monoclinic Ti<sub>5</sub>O<sub>9</sub> (C2/m) was studied in DFT (r2SCAN), where its magnetic moment per atom equals 0.00 Bohr magnetons per atom.